Calculated properties

Compound & Space group & Theory & Result \\
\hline
Ti3Se4 & C2/m & r2SCAN meta-GGA & cell volume V (Z = 2) 282.2 Å³ \\
rhombohedral LuAl3C3 & R-3 & HSE06 hybrid DFT & cell volume V (hexagonal axes) 536.8 Å³; number of formula units Z 6 \\
orthorhombic Ag2PtBr5 & Cmcm & r2SCAN+rVV10 & cell volume V 861.8 Å³; number of atoms in the cell 32 \\
Sr3Pt2Ga & Cmcm & r2SCAN meta-GGA & cell volume V 677.5 Å³; number of formula units Z 4 \\
monoclinic aluminum tantalate & C2/m & r2SCAN meta-GGA & cell volume V 282.0 Å³; number of formula units Z 4 \\
tetragonal UAsS & P4/nmm & r2SCAN meta-GGA & cell volume V 128.8 Å³; number of formula units Z 2 \\
orthorhombic La5Sn2Si & Pbam & r2SCAN meta-GGA & cell volume V (Z = 2) 533.4 Å³; volume per atom 33.34 Å³ \\
orthorhombic NbSi4C5 & Imm2 & r2SCAN meta-GGA & cell volume V (Z = 2) 220.9 Å³ \\
tetragonal B2AsP & I-42d & r2SCAN meta-GGA & cell volume V (16 atoms) 202.1 Å³; volume per atom 12.63 Å³ \\
delafossite silver aluminate & R-3m & DFT (PBE) & cell volume V (hexagonal axes) 136.7 Å³; number of atoms in the cell 12 \\
hexagonal BeWN2 & P63mc & r2SCAN+rVV10 & cell volume V (8 atoms) 70.64 Å³ \\
orthorhombic Y2PdIn3 & Pmm2 & r2SCAN meta-GGA & cell volume V (6 atoms) 143.5 Å³ \\